Calculated properties

r2SCAN gives Au2 In3 P5 in #12 a mean nearest-neighbour (NN) distance of phosphorus for a coordination number of 6 of 2.690 Å.